Simulation summary

compound; symmetry; theory; remark; net magnetic moment [μB/formula unit]
orthorhombic Tl₂SnS₃; Cmcm, #63; HSE06; -; 0.00
rhombohedral Li₂OsCl₆; R-3, #148; r2SCAN+rVV10; another spin order may be lower; 2.00
monoclinic GaAsP₂O₈; C2/c, #15; r2SCAN; -; 0.00
cubic MgIrIn₂; Fm-3m, #225; r2SCAN; -; 0.00
Cu2MnSn; Cmcm; r2SCAN; another spin order may be lower; 3.97
cubic cobaltic fluoride (CoF₃); Pm-3m, #221; PBEsol; another spin order may be lower; 2.99
ZnRe2N4; Pbcm; r2SCAN; -; 0.00
monoclinic Ca₃NBr₃; P2₁/m, #11; r2SCAN; -; 0.00
monoclinic Na₂Mn(CO₃)(PO₄); P2₁/m, #11; r2SCAN+U; -; 4.00
rhombohedral Ca₃SbAs; R-3, #148; r2SCAN; -; 0.00
triclinic YCrSnO₅; P-1, #2; r2SCAN; -; 0.00
MnTe5; Cmmm; rMS-RPBEl; not the ground state; 4.00
monoclinic Mn₂CrVO₆; P2₁/m, #11; PBE+U; another spin order may be lower; 7.0
IrAu2; I4/mmm; optB88-vdW; -; 0.34
Ag2PbNpBr8; P-1; r2SCAN+rVV10; -; 3.0
monoclinic Sc₈OsV₇O₃₂; C2, #5; r2SCAN; -; 0.00